Computed values

- Y6AlS5 (C2/m): r²SCAN real permittivity ε′ at 633 nm -0.86, absorptive part ε2 of the complex permittivity for 633 nm light 8.7
- InCu2Ba5 (I4/mcm): r²SCAN real permittivity ε′ at 633 nm -5.1, absorptive part ε2 of the complex permittivity for 633 nm light 11
- Co3La2 (P-3m1): r2SCAN+rVV10 real permittivity ε′ at 633 nm 3.7, absorptive part ε2 of the complex permittivity for 633 nm light 24
- Cu3BaSi (P4/nmm): r²SCAN real permittivity ε′ at 633 nm -2.5, absorptive part ε2 of the complex permittivity for 633 nm light 16